Calculated properties

ZB gallium arsenide, pair made of In incorporated on the Ga sublattice and S incorporated on the As sublattice by hybrid DFT (HSE06) => binding energy E_b for In_{Ga}× + S_{As}• → (In_{Ga}–S_{As})• (positive if bound) 0.14 eV
intermetallic MnCoIrSn in F-43m, #216 by DFT (r2SCAN) => CIELAB lightness L* 72, color coordinate a* -4, b* -4, CIELAB chroma C* 6